AgScBa2O4 (P4/mmm, no. 123) was studied in WC, where its volume equals 17.6 Å³ per atom.
lutetium monogermanide (LuGe) (Cmcm, no. 63) was studied in DFT-PBEsol, where its density of states within about 0.2 eV of the Fermi level equals 0.431 states/eV per atom, its mean Fermi velocity equals 5.286 10⁵ m/s, its shear modulus (Hill average) equals 59.18 GPa, its Young's modulus (Hill average) equals 146.3 GPa, its Poisson's ratio (Hill average) equals 0.236 and its longitudinal speed of sound in a polycrystal equals 4.123 km/s.
Within DFT-HSE06, nickel stannate (NiSnO3) (R3c, no. 161) is found to have a calculated band gap of 2.94 eV.
Mg3ZnSr3Si2 (P-62m, no. 189) (cell parameters taken from Sr3ZnAl3Si2) was studied in DFT-PBEsol, where its resistivity from phonons at 300 K (in the basal plane) equals 63.54 μΩ cm, its resistivity from phonons at 300 K (along c) equals 46.45 μΩ cm, its electron-phonon coupling constant λ equals 0.349 and its electrons' mean free path at 300 K equals 5.409 nm.
Within r2SCAN+rVV10, a film of FeAl3Si2(001) on tetragonal GeO2(110) is found to have a shortest distance across of 1.89 Å and an interface dipole of -0.810 eV.
Within DFT-r2SCAN, Zn2Pd (Cmcm, no. 63) is found to have a states at the Fermi level per eV per atom of its element (Pd 4d) of 0.13 and a states at the Fermi level per eV per atom of its element (Zn 3d) of 0.006.
Within DFT-r2SCAN, Ag7Cu2 (I4/mmm, no. 139) is found to have a states at the Fermi level of 0.26 per eV per atom.
ZnCr (Pm-3m, no. 221) was studied in DFT-PBEsol, where its density equals 7.247 g/cm³, its mean distance to the nearest neighbour equals 2.595 Å, its lattice constant a equals 2.996 Å and its mean distance from the Zn site to its 8 nearest neighbours equals 2.595 Å.